{"formula": "hexagonal YSi2", "xc": "MACE-MPA-0 (machine-learned potential)", "lowest optical-branch frequency at the BZ center (negative for an imaginary mode) [cm-1]": 111.1}
{"formula": "NaIrS2", "sg": "#156", "xc": "DFT (PBEsol)", "lowest optical-branch frequency at the BZ center (negative for an imaginary mode) [cm-1]": 103.8}
{"formula": "ScNbMoGa", "sg": "P4mm", "case": "+1% biaxial strain in the (110) plane, other dimensions held", "xc": "PET-OMat-S (machine-learned potential)", "lowest optical-branch frequency at the BZ center (negative for an imaginary mode) [cm-1]": 115.5}
{"formula": "Fe2Co2Al", "sg": "#166", "xc": "EAM (force field)", "lowest optical-branch frequency at the BZ center (negative for an imaginary mode) [cm-1]": 172.2}
{"formula": "1T-NbSe2", "sg": "#164", "case": "at 2 GPa", "xc": "DFT-LDA", "lowest optical-branch frequency at the BZ center (negative for an imaginary mode) [cm-1]": 156.7}
{"formula": "ScSb2Se2S2Br", "sg": "#12", "xc": "HSE06+D3(BJ)", "lowest optical-branch frequency at the BZ center (negative for an imaginary mode) [cm-1]": 52.83}
{"formula": "NbRuNiAl", "sg": "#119", "xc": "PET-OMat-S (machine-learned potential)", "lowest optical-branch frequency at the BZ center (negative for an imaginary mode) [cm-1]": 150.8}
{"formula": "AgCuSn2", "sg": "#123", "xc": "PET-MAD-S 1.6 (machine-learned potential)", "lowest optical-branch frequency at the BZ center (negative for an imaginary mode) [cm-1]": 17.13}
{"formula": "C3IN", "sg": "#11", "xc": "r²SCAN+D3(BJ)", "lowest optical-branch frequency at the BZ center (negative for an imaginary mode) [cm-1]": 32.04}
{"formula": "Ag4SnSb", "sg": "#123", "case": "+1.5% biaxial strain in the (110) plane", "xc": "DFT (PBEsol)", "lowest optical-branch frequency at the BZ center (negative for an imaginary mode) [cm-1]": 40.42}
{"formula": "MgCu2GeSe4", "sg": "#121", "case": "-1.5% uniaxial strain along [001]", "xc": "DFT (r2SCAN)", "lowest optical-branch frequency at the BZ center (negative for an imaginary mode) [cm-1]": 59.41}
{"formula": "Ga5Al2P3Sb4", "sg": "#160", "case": "at 4.5 GPa", "xc": "DFT (r2SCAN)", "lowest optical-branch frequency at the BZ center (negative for an imaginary mode) [cm-1]": 30.20}